Calculated properties

GLLB-SC run on ordered Ga0.75Al0.25Sb (P-43m) finished: calculated min. direct gap = 0.647 eV